Computed values

With CHGNet 0.3.0 (machine-learned potential), we obtain for LaPd5 in P6/mmm, no. 191 a cell volume (6 atoms) of 113.7 Å³.
Calculations on SmRh3Si2 in P6/mmm, no. 191 with DFT (r2SCAN) yield a unit cell volume of 96.60 Å³, a number of atoms in the cell of 6 and a volume per atom of 16.10 Å³.
With DFT (r2SCAN), we obtain for Tl5Y3S12 in C2, no. 5 a unit cell volume (Z = 6) of 3202 Å³.
Calculations on SiS in Cmcm, no. 63 with hybrid DFT (HSE06) yield a unit-cell volume of 203.8 Å³, a number of atoms in the cell of 8 and a volume per atom of 25.47 Å³.
With DFT (PBEsol), we obtain for Ca2SnTe3 in Immm a cell volume V (Z = 2) of 377.4 Å³.
Calculations on Ti2IrZn in P4/mmm, no. 123 with DFT (r2SCAN) yield a unit-cell volume of 60.00 Å³, a number of atoms in the cell of 4 and a volume per atom of 15.00 Å³.
Calculations on TaWAl2 in Pm with DFT (r2SCAN) yield a unit-cell volume of 63.36 Å³, a number of atoms in the cell of 4 and a volume per atom of 15.84 Å³.
Calculations on Hf3ZrO8 in Cmmm with DFT (PBEsol) yield a cell volume of 254.8 Å³, a number of formula units Z of 2 and a volume per atom of 10.62 Å³.
With WC, we obtain for MnRuO3 in R3c a volume of the conventional unit cell (hexagonal axes) of 300.4 Å³ and a number of atoms in the cell of 30.
Calculations on BiNbSi2 in P63mc with r²SCAN+D3(BJ) yield a volume of the unit cell of 210.8 Å³, a number of atoms in the cell of 8 and a volume per atom of 26.35 Å³.
Calculations on In2Al2N3As in Pmm2, no. 25 with hybrid DFT (HSE06) yield a unit cell volume of 122.0 Å³ and a number of atoms in the cell of 8.
Calculations on AgCu2Sn4 in R-3m, no. 166 with HISS yield a unit cell volume (hexagonal axes, 21 atoms) of 449.5 Å³.
Calculations on Pt8Al in C2/m with DFT (r2SCAN) yield a unit cell volume (Z = 2) of 270.9 Å³.
With HSEsol, we obtain for CsHgScSe3 in P3m1, no. 156 a volume of the conventional unit cell of 170.9 Å³ and a number of atoms in the cell of 6.
Calculations on Li2CdPbO4 in I-42m, no. 121 with SevenNet-0 (machine-learned potential) (remark: doubtful: it relaxed to a cell whose proportions differ from the given one's by over 8%) yield a conventional cell volume of 224.3 Å³ and a number of atoms in the cell of 16.
With DFT (PBEsol), we obtain for CSi2N4 in P21/m, no. 11 a volume of the unit cell of 126.0 Å³ and a number of atoms in the cell of 14.
With DFT (r2SCAN), we obtain for LiMgBeH5 in C2/c, no. 15 a cell volume (32 atoms) of 290.6 Å³.
Calculations on YF3 in Pm-3m, no. 221 with PET-OMat-S (machine-learned potential) yield a cell volume V of 83.68 Å³ and a number of atoms in the cell of 4.
With DFT (LDA), we obtain for KAgO in P4/nmm, no. 129 a unit-cell volume of 95.05 Å³, a number of atoms in the cell of 6 and a volume per atom of 15.84 Å³.
Calculations on zinc-blende SiGe with SCAN yield a unit-cell volume of 170.4 Å³, a number of formula units Z of 4 and a volume per atom of 21.30 Å³.
With optPBE-vdW, we obtain for Pb3SnS2Se2 in Cmmm a unit cell volume of 456.0 Å³ and a number of formula units Z of 2.
With BEEF-vdW, we obtain for CdSnTe2 in R-3m a volume of the conventional unit cell (hexagonal axes) of 761.9 Å³ and a number of formula units Z of 6.
With DFT (r2SCAN), we obtain for ZrTi2Ni9 in R-3m, no. 166 a unit cell volume (hexagonal axes) of 427.3 Å³ and a number of formula units Z of 3.
Calculations on Fe4BP2 in I4/mcm, no. 140 with DFT (r2SCAN) yield a unit cell volume of 306.0 Å³, a number of atoms in the cell of 28 and a volume per atom of 10.93 Å³.